Simulation summary

With DFT (r2SCAN), we obtain for WCrMn2Fe2Al2 (P-4m2) a unit cell volume of 108.5 Å³ and a number of atoms in the cell of 8. With DFT (PBE), we obtain for ScPO4 (I-4) a unit cell volume (Z = 2) of 265.0 Å³. Calculations on trigonal Mo₂STe₃ (P3̄m1) with rev-vdW-DF2 yield a volume of the unit cell of 280.1 Å³ and a number of formula units Z of 2. Calculations on rhombohedral Ti₂WMoC₄ (R3m) with PET-OMat-S (machine-learned potential) yield a unit-cell volume (hexagonal axes) of 247.6 Å³ and a number of formula units Z of 3. Calculations on tetragonal LaNiBi₂ (P4/nmm) with DFT (PBEsol) yield a unit cell volume (8 atoms) of 201.8 Å³. With DFT (PBE), we obtain for tetragonal Ir₄PbB₄ (P4₂/n) a volume of the conventional unit cell of 238.0 Å³ and a number of atoms in the cell of 18. Calculations on rhombohedral Sc₃Sb₂ (R3̄m) with PET-OMAD-S (machine-learned potential) yield a unit cell volume (hexagonal axes, Z = 6) of 741.1 Å³ and a volume per atom of 24.70 Å³. Calculations on rhombohedral RbOsO₃ (R3̄m) with DFT (r2SCAN) yield a cell volume (hexagonal axes, 45 atoms) of 647.1 Å³. With PET-OMat-S (machine-learned potential), we obtain for trigonal GaAlNAs (P3m1) a volume of the conventional unit cell of 68.20 Å³ and a number of formula units Z of 1. Calculations on rhombohedral Co₂PtCu₂ (R3̄m) with EAM (force field) yield a volume of the conventional unit cell (hexagonal axes, 15 atoms) of 183.5 Å³. Calculations on delta-Al₃Ni₂ (P3̄m1) with HSE12 yield a volume of the conventional unit cell of 67.16 Å³ and a number of atoms in the cell of 5. With DFT (r2SCAN), we obtain for monoclinic HgI₃ (C2) a conventional cell volume (16 atoms) of 721.6 Å³. Calculations on trigonal TlAlS (P31m) with r²SCAN+rVV10 yield a unit cell volume (9 atoms) of 210.8 Å³. With DFT (PBEsol), we obtain for orthorhombic Ag₂Al₆As₃PTe₄ (Fmm2) a unit-cell volume (Z = 4) of 1653 Å³ and a volume per atom of 25.83 Å³. Calculations on trigonal PbTh₂O₄F₂ (P3̄m1) with DFT (r2SCAN) yield a unit cell volume of 277.4 Å³ and a number of atoms in the cell of 18. With r²SCAN+rVV10, we obtain for orthorhombic Sc₇As₂Te₂ (Imm2) a unit-cell volume of 481.1 Å³, a number of atoms in the cell of 22 and a volume per atom of 21.87 Å³.